We ran r2SCAN meta-GGA on Rh<sub>4</sub>IrPt<sub>4</sub> [I4/mmm] and found that its K<sub>0</sub> is 290 GPa.
When Hf<sub>2</sub>ZnGa [Amm2] is calculated with DFT (PBEsol), the K<sub>0</sub> is 129 GPa.